GaGeO3 [P-31m] / G0W0@r2SCAN, before the exciton / theoretical band gap by G0W0, before the exciton 4.76 eV
LiMgBeH5 [#15] / r2SCAN / volume 9.1 Å³ per atom
Hg2Cd2TeSe3 [#5] / Boltzmann equation in r2SCAN+rVV10 / mean width of the phonons, as a share of their frequency, at 300 K by the Boltzmann equation in r2SCAN 8.48 %
L12 VRh3 / r2SCAN / highest phonon energy 35 meV